DFT results

At the r²SCAN+U level, LaCr2CmO6 (space group Pmc2_1, #26) shows a Cr-site μ_spin magnitude (incl. SOC) of 2.37 μB and an absolute local spin moment on curium including SOC of 6.23 μB.